DFT results

With r2SCAN + SOC, we obtain for V3SbO9 (Cc, #9) an E_g (r2SCAN+SOC) of 2.14 eV.

Calculations on Rb2SeBr4Cl2 (I4/mmm, #139) with r2SCAN + SOC yield an E_g (r2SCAN+SOC) of 1.90 eV.